Calculated properties

formula & space group & functional & result \\
\hline
CsLiCd3O4 & Cm, No. 8 & PBEsol & unit-cell volume (18 atoms) 283.0 Å³ \\
InAsO4 & I41/amd, No. 141 & r2SCAN & conventional cell volume (24 atoms) 289.8 Å³; volume per atom 12.08 Å³ \\
Ba26EuGe12O3 & I4/m & r2SCAN & cell volume V (Z = 2) 3024 Å³ \\
BiSb3Se6 & R3m, No. 160 & PET-OMat-S+D3(BJ) (machine-learned potential) & volume of the conventional unit cell (hexagonal axes) 807.1 Å³; number of atoms in the cell 30 \\